DFT results

| compound | space group | functional | remark | result |
|---|---|---|---|---|
| SSeTa | P3m1, no. 156 | DFT-LDA | - | cell volume V 56.85 Å³; number of atoms in the cell 3 |
| NiO₃Sr | Pm3̄m, no. 221 | AM05+U | doubtful | conventional cell volume (5 atoms) 54.77 Å³ |
| Hf₂In₅Zn₂Zr₂ | Pm, no. 6 | HSE06 hybrid DFT | - | volume of the conventional unit cell (11 atoms) 228.0 Å³ |
| AlN₃Sc₂ | P3̄m1, no. 164 | DFT (PBEsol) | - | volume of the conventional unit cell (6 atoms) 61.42 Å³; volume per atom 10.24 Å³ |
| MnPbSc | P4/nmm, no. 129 | r2SCAN meta-GGA | doubtful | conventional cell volume 131.4 Å³; number of formula units Z 2 |
| N₂Sr₇Tl₃ | Cmmm, no. 65 | r2SCAN meta-GGA | - | unit cell volume (24 atoms) 717.4 Å³ |
| CCoN₂NiO | Pmn2₁, no. 31 | r2SCAN meta-GGA | - | unit-cell volume (12 atoms) 115.0 Å³ |
| calcium-ferrite-type CaGa₂O₄ | Pnma, no. 62 | GFN1-xTB (tight binding) | - | cell volume V 295.4 Å³; number of formula units Z 4 |
| InAl3N2P2 | Pm | DFT (PBE) | - | cell volume 133.0 Å³; number of formula units Z 1; volume per atom 16.63 Å³ |
| MoO₁₂Sc₆ | R3̄, no. 148 | r2SCAN meta-GGA | - | volume of the conventional unit cell (hexagonal axes, 57 atoms) 643.8 Å³; volume per atom 11.29 Å³ |
| SrRu2SiBi2 | P4mm | r2SCAN meta-GGA | - | conventional cell volume (12 atoms) 301.1 Å³; volume per atom 25.09 Å³ |
| Mn₂PdZn | P4/mmm, no. 123 | DFT (PBE) | - | volume of the unit cell (Z = 1) 58.31 Å³; volume per atom 14.58 Å³ |